Computed values

Calculations on Ba2Pu2O7 in Imma with r2SCAN meta-GGA yield an effective hole mass parallel to b of 6.7 mₑ, a c-axis hole effective mass of 7.5 mₑ and a hole eff. mass (a direction) of 13 mₑ. With r2SCAN meta-GGA, we obtain for C1 Mn8 N1 in Fm-3m a lowest ω_opt(Γ) (< 0 if imaginary) of 108.2 cm^-1. Calculations on chalcopyrite AgGaSe2 in I-42d (+3.38% shear strain between [001] and [110]) with vdW-DF3-opt1 yield an elastic strain energy of 1.619 meV atom⁻¹ and a σ_shear of 0.667 GPa. Calculations on As1 Mg1 P1 Si1 in Cc (at 300 K) with r2SCAN meta-GGA yield a phonon thermal conductivity along the a axis of 18 W/mK, a lattice thermal conductivity along the b axis of 16 W/mK and a phonon thermal conductivity parallel to c of 18 W/mK.